{"formula": "As2Ga6InP5", "sg": "R3m", "xc": "MACE-MPA-0 (machine-learned potential)", "volume of the conventional unit cell (hexagonal axes, Z = 3) [Å³]": 942.7, "volume per atom [Å³]": 22.44}
{"formula": "CGaNbZr", "sg": "P63mc", "xc": "hybrid DFT (HSE06)", "volume of the unit cell (Z = 2) [Å³]": 123.4, "volume per atom [Å³]": 15.43}
{"formula": "CuPd3", "sg": "I4/mmm", "xc": "MEAM (force field)", "cell volume (Z = 2) [Å³]": 110.2}
{"formula": "Ir3Si2", "sg": "P-3m1", "xc": "MS-PBEl", "cell volume [Å³]": 69.90, "number of formula units Z": 1, "volume per atom [Å³]": 13.98}
{"formula": "O6Si2Sn", "sg": "C222", "xc": "rigid-ion Morse (force field)", "unit cell volume (18 atoms) [Å³]": 302.5}
{"formula": "Ru6Al5Ga3", "sg": "Pm", "xc": "SevenNet-l3i5 (machine-learned potential)", "volume of the unit cell [Å³]": 213.4, "number of formula units Z": 1, "volume per atom [Å³]": 15.25}
{"formula": "FrSbSr", "sg": "P-6m2", "xc": "r2SCAN+rVV10", "unit-cell volume [Å³]": 156.9, "number of atoms in the cell": 3}
{"formula": "CHf6", "sg": "P-31m", "xc": "DFT (r2SCAN)", "volume of the conventional unit cell (Z = 1) [Å³]": 141.0, "volume per atom [Å³]": 20.15}
{"formula": "AgI2K", "sg": "Pna21", "xc": "r2SCAN+rVV10", "cell volume V [Å³]": 589.0, "number of atoms in the cell": 16}
{"formula": "C3HfSn2", "sg": "P3m1", "xc": "WC", "unit-cell volume [Å³]": 95.87, "number of atoms in the cell": 6}
{"formula": "Fe5Ge2B", "sg": "I4/mcm", "xc": "DFT (r2SCAN)", "volume of the unit cell [Å³]": 363.2, "number of atoms in the cell": 32}
{"formula": "B6Nb2W", "sg": "R-3m", "xc": "DFT (r2SCAN)", "unit-cell volume (hexagonal axes) [Å³]": 244.7, "number of formula units Z": 3}
{"formula": "BrFTl2", "sg": "I4/mcm", "xc": "r2SCAN+rVV10", "volume of the conventional unit cell [Å³]": 427.7, "number of formula units Z": 4, "volume per atom [Å³]": 26.73}
{"formula": "defect chalcopyrite Ga2HgTe4", "xc": "r2SCAN+D3(BJ)", "volume of the conventional unit cell [Å³]": 445.6, "number of formula units Z": 2}
{"formula": "Cu2NaTe2", "sg": "P-3m1", "xc": "DFT (r2SCAN)", "cell volume [Å³]": 117.8, "number of atoms in the cell": 5}
{"formula": "F3RbTa", "sg": "Pm-3m", "xc": "MACE-MPA-0 (machine-learned potential)", "unit cell volume [Å³]": 75.39, "number of formula units Z": 1, "volume per atom [Å³]": 15.08}
{"formula": "tI16-B2CO", "xc": "SevenNet-0 (machine-learned potential)", "unit cell volume [Å³]": 102.5, "number of formula units Z": 4}
{"formula": "KCaUCl6", "sg": "P-31c", "xc": "r2SCAN+U", "cell volume (Z = 2) [Å³]": 594.4}
{"formula": "BaO6Ta4", "sg": "P4/mmm", "xc": "DFT (r2SCAN)", "cell volume V [Å³]": 143.7, "number of atoms in the cell": 11}
{"formula": "Dy2PbPd2", "sg": "P4/mbm", "xc": "DFT (r2SCAN)", "unit cell volume (10 atoms) [Å³]": 221.3}
{"formula": "Ta3V", "sg": "Cmcm", "xc": "DFT (r2SCAN)", "cell volume (16 atoms) [Å³]": 275.0}
{"formula": "Al5Cu", "sg": "P-62m", "xc": "MACE-MPA-0 (machine-learned potential)", "unit-cell volume (6 atoms) [Å³]": 93.68, "volume per atom [Å³]": 15.61}
{"formula": "C2SiTi", "sg": "P3m1", "xc": "DFT (r2SCAN)", "unit cell volume [Å³]": 93.76, "number of atoms in the cell": 8, "volume per atom [Å³]": 11.72}
{"formula": "NaO12P4Sm", "sg": "P21/c", "xc": "DFT (r2SCAN)", "volume of the unit cell (Z = 4) [Å³]": 928.1, "volume per atom [Å³]": 12.89}